Calculated properties

When IrMgNaO$_4$ (Imma, no. 74) is calculated with r2SCAN meta-GGA, the cohesive energy with SOC is 4.61 eV atom⁻¹.
We ran r2SCAN meta-GGA on Ir$_3$MnRb$_2$O$_{12}$ (R$\bar{3}$m, no. 166) and found that its cohesive energy with SOC is 4.40 eV atom⁻¹.
When O$_2$PtF$_6$ (R$\bar{3}$, no. 148) is calculated with r²SCAN+rVV10, the cohesive energy with SOC is 2.90 eV atom⁻¹.
When ordered LiTa$_{0.5}$Nb$_{0.5}$S$_2$ (P$\bar{6}$m2, no. 187) is calculated with r2SCAN meta-GGA, the cohesive energy with SOC is 5.07 eV atom⁻¹.
We ran r2SCAN meta-GGA on IrNb$_3$P$_6$O$_{24}$ (R3, no. 146) and found that its cohesive energy with SOC is 5.78 eV atom⁻¹.
We ran r2SCAN meta-GGA on CoPt2Zn (P4/mmm) and found that its cohesive energy with SOC is 4.45 eV atom⁻¹.
We ran r2SCAN meta-GGA on W$_3$ZrRb$_2$O$_{12}$ (R$\bar{3}$m, no. 166) and found that its cohesive energy with SOC is 6.13 eV atom⁻¹.
When OsLi$_4$H$_6$ (R$\bar{3}$c, no. 167) is calculated with r2SCAN meta-GGA, the cohesive energy with SOC is 3.03 eV atom⁻¹.